Calculated properties

## Rb3VO(CO3)(O2)2 (space group #8)
r²SCAN+rVV10 results
net magnetic moment μ: 0.00 μ_B/atom